Calculated properties

Formula	Space group	Case	Theory	Remark	Result
Ti₂CoRhBi₂	#6	-	r²SCAN	-	dE_g/dP 3.5 meV/GPa; theoretical ∂E_g/∂(ln V) -0.48 eV; theoretical a_V (lowest direct gap) -0.62 eV; B 136 GPa
LaCu₃Ru₄O₁₂	#204	(100) facet, outermost layer 2 O, subsurface 2 O and 4 Ru	r²SCAN	-	work function φ 4.82 eV
YHfB₄	#191	-	r²SCAN	-	intensity reflection coefficient at 450 nm 46 %; intensity reflection coefficient at 550 nm 40 %; intensity reflection coefficient at 633 nm 36 %; intensity reflection coefficient at 650 nm 34 %
Ag₅AlS₄	#4	-	r2SCAN+rVV10	-	E_form -0.36 eV atom⁻¹
Mg₃Zn₂Ga₉	#71	-	r²SCAN	-	CIELAB lightness 90; color coordinate a* -1; b* value -1; colour coordinate C* (CIELAB) 1
ScTa₂Mn₉	#166	-	r²SCAN	-	unscreened plasma frequency 1.08 eV; Fermi-surface rms average of v_F 1.02 ×10⁵ m/s; product of resistivity and mean free path 46.9 ×10⁻¹⁶ Ω m²; minimum plasma frequency 1.06 eV; plasma frequency along the direction where it is highest 1.11 eV; best-axis ρλ 42.1 ×10⁻¹⁶ Ω m²
Li₂ScCl₅	#63	-	r²SCAN	-	shortest Li–Cl bond length 2.40 angstrom; shortest Sc–Cl bond length 2.42 angstrom
Ca₂Hg₉Zn₈	#166	(0001) facet	r²SCAN	-	work function φ 4.12 eV
Sn₂Sb₂Te₅	#164	-	rVV10	-	lowest zone-center optical phonon frequency (negative if imaginary) 26.75 cm⁻¹
Y₂CoNi₄Si₃	#115	ε_[100] = +1%, uniaxial	PET-OMat-S (machine-learned potential)	-	volume 14.8 Å^3/atom
3C-silicon carbide	#216	Niᵢ center	r2SCAN with HSE06 band edges	further charges may be stable	number of unpaired electrons (q = +2) 2; number of unpaired electrons (q = +1) 1; number of unpaired electrons (q = 0) 0.00
Sm₃Au₃Sb₄	#220	-	r2SCAN+rVV10	-	DOS effective mass m_d* of the conduction band 0.44 m0; N_c at room temperature 7.3e+18 cm⁻³; energy of the next conduction band above the lowest one 0.00 eV; hole eff. mass 1.3 m0; effective hole mass for density of states calculations 7.3 m0; N_V (300 K) 5e+20 cm⁻³
NbW₄Mo₃	#47	-	r²SCAN	-	4d-projected local density of states at the Fermi level per eV per niobium atom 0.35; 5d-projected local density of states at the Fermi level per eV per tungsten atom 0.32; 4d-projected local density of states at the Fermi level per eV per molybdenum atom 0.38
Ca5GeSi2	I4/mcm	-	r²SCAN	-	C11 87.4 GPa; C12 23.6 GPa; C13 26.0 GPa; C33 61.2 GPa; C44 30.0 GPa; C66 46.1 GPa
Ba2BiTaO6	C2/m	(111) surface	r²SCAN	-	specific surface energy 0.56 J m-2
Ce₂PuO₆	#164	-	r²SCAN	-	ab-plane hole mass 12 m0; hole effective mass along c 6.3 m0
Rb₂CuMnSe₄	#70	-	r2SCAN+rVV10	-	E_form -0.85 eV atom⁻¹
KNdPdO3	C2/m	holes	r2SCAN+SOC	The undoped crystal's own electrons and holes change the coefficient by 10 μV/K or more up to 10¹⁸ per cm³ at 600 K and up to 10²⁰ at 900 K, and the second set's often at heavier doping and lower temperature too. Those values, of which some even have their sign reversed, hang on the gap, and on giving electrons and holes the same relaxation time. r2SCAN usually makes a gap too narrow. In the DFT code and without spin-orbit coupling, HSE06 gives these bands a gap of 2.35 eV	thermopower S with 1e+18 carriers/cm³ at room temperature 769 μV K⁻¹; thermopower S with 1e+19 carriers/cm³ at room temperature 571 μV K⁻¹; thermopower S with 1e+20 carriers/cm³ at room temperature 372 μV K⁻¹; thermopower S with 1e+21 carriers/cm³ at room temperature 170 μV K⁻¹
anti-K2NiF4-type Sr₄P₂O	-	(101) facet, outermost layer a half-occupied layer of SrO, subsurface Sr	r2SCAN+rVV10	-	perpendicular relaxation of the outermost strontium atoms away from the slab's central plane 0.02 angstrom; perpendicular relaxation of the outermost oxygen atoms away from the slab's central plane -0.08 angstrom
CaZrPbO₅	#2	ε_[100] = +2.4%, uniaxial	PET-OMAD-S (machine-learned potential)	-	volume 14.2 Å^3/atom
cobalt(II) telluride	#129	-	r2SCAN+rVV10	-	volume 22.0 Å^3/atom
Sr₄Mg₃Al₅	#194	-	r²SCAN	-	avg. Bader charge (Sr) 1.21 e; avg. Bader charge (Mg) -0.20 e; avg. Bader charge (Al) -0.85 e
BaPdZnGe₂	#119	-	r²SCAN	-	density of states at the Fermi level 0.36 per eV per atom
C₇H₁₀O₅	#4	at 6 gigapascals	PET-OMAD-S+D3(BJ) (machine-learned potential)	without LO-TO splitting	highest Γ-point phonon frequency 3120 cm⁻¹
BaCuO₂(O₂)	#2	-	r²SCAN	-	F_vib including zero-point energy at 50 K 61 meV/atom; F_vib including zero-point energy at 100 K 58 meV/atom; F_vib including zero-point energy at 200 K 45 meV/atom; F_vib including zero-point energy at 298 K 24 meV/atom; F_vib including zero-point energy at 600 K -79 meV/atom; F_vib including zero-point energy at 1000 K -271 meV/atom
YZr₅N₄	#12	-	r²SCAN	-	EFG tensor eigenvalue V_zz for Y -4.73 ×10²¹ V/m²; (V_xx − V_yy)/V_zz at the Y site 0.51
Na₃Tm₂ScS₆	#12	-	r²SCAN	-	avg. Bader charge (Na) 0.86 e; avg. Bader charge (Tm) 1.98 e; avg. Bader charge (Sc) 1.90 e; avg. Bader charge (S) -1.41 e
ScHfCu2Ge2	P3m1	-	r²SCAN	-	3d-projected local density of states at the Fermi level per eV per scandium atom 0.68; 5d-projected local density of states at the Fermi level per eV per hafnium atom 0.87; 3d-projected local density of states at the Fermi level per eV per copper atom 0.11; 4s-projected local density of states at the Fermi level per eV per germanium atom 0.009; 4p-projected local density of states at the Fermi level per eV per germanium atom 0.15
MnCu₄Ga	#65	-	r²SCAN	-	EFG tensor eigenvalue V_zz for Mn -1.48 ×10²¹ V/m²; (V_xx − V_yy)/V_zz at the Mn site 0.31; size of the Mn NMR quadrupolar coupling C_Q 11.8 MHz; highest nuclear quadrupole resonance frequency of manganese 3.48 MHz; EFG tensor eigenvalue V_zz for Ga 1.25 ×10²¹ V/m²; (V_xx − V_yy)/V_zz at the Ga site 0.81
Al₃O₃N	#166	V(N) center	HSE06	further charges may be stable	ε(2+/3+) − E_v 1.13 eV; E_c − ε(2+/3+) 4.72 eV; ε(+/2+) − E_v 1.56 eV; E_c − ε(+/2+) 4.29 eV; ε(0/+) − E_v 5.15 eV; E_c − ε(0/+) 0.71 eV
Sr₂CaMg₂	#127	-	r²SCAN	-	compression modulus 20 GPa
Sc₃Pd₄Al₂	#164	-	r²SCAN	-	average volume of scandium atoms by Bader partitioning 10.9 Å3; average volume of palladium atoms by Bader partitioning 23.1 Å3; average volume of aluminum atoms by Bader partitioning 12.4 Å3